Task: estimate the r²SCAN+rVV10 result for OTeZr in P4/nmm.
Answer: computed offset of the lowest direct gap above the band gap Eg in a free-standing single layer 0.28 eV, depth of the highest occupied state below the vacuum level in an isolated layer 5.50 eV, vacuum level difference across the freestanding monolayer 0.00 eV, computed Eg(monolayer) − Eg(bulk) 0.14 eV and areal magnetization of an isolated monolayer 0 μB per nm²